First-principles data

PrMo₂Si₂C (P4/mmm, no. 123), at: M; r2SCAN, harmonic; ratio of the frequencies just above and just below the lowest phonon gap in r2SCAN (1 for a gapless spectrum) 1.17; r2SCAN zero-point vibrational energy 49.4 meV atom⁻¹; vibrational entropy S_vib at 298 K (r2SCAN) 148.8 J/(mol K); lowest phonon frequency at the M point (r2SCAN, negative if imaginary) 103 cm⁻¹
sodium tantalum oxide (Na₅TaO₅) (C2/c, no. 15); r2SCAN; isochoric heat capacity CV at T = 50 K 35 J/(mol K); isochoric heat capacity CV at T = 100 K 106 J/(mol K); isochoric heat capacity CV at T = 200 K 189 J/(mol K); isochoric heat capacity CV at T = 298 K 226 J/(mol K); isochoric heat capacity CV at T = 600 K 260 J/(mol K); isochoric heat capacity CV at T = 1000 K 268 J/(mol K)
yttrium nickel germanide (YNi₂Ge₂) (I4/mmm, no. 139); r2SCAN; phonon entropy Sph(50 K) 16.5 J/(mol K); phonon entropy Sph(100 K) 55.0 J/(mol K); phonon entropy Sph(200 K) 121.0 J/(mol K); phonon entropy Sph(298 K) 166.5 J/(mol K); phonon entropy Sph(600 K) 250.5 J/(mol K); phonon entropy Sph(1000 K) 314.0 J/(mol K)
Nb-V-In compound Nb₃V₈In (P3m1, no. 156); r2SCAN; energy above hull (E_hull) 76 meV atom⁻¹; cohesive energy per atom 4.93 eV per atom; density of states at the Fermi energy 1.00 per eV per atom; bare linear specific-heat coefficient γb 28.2 mJ/(mol K²); density ρ 7.28 g/cm^3